Calculated properties

r²SCAN gives Hf4MnN2 (Cmcm) a volume of the unit cell (28 atoms) of 412.2 Å³ and a volume per atom of 14.72 Å³.
PBEsol gives Pb3HgSTe3 (Amm2) a volume of the unit cell (Z = 2) of 505.3 Å³.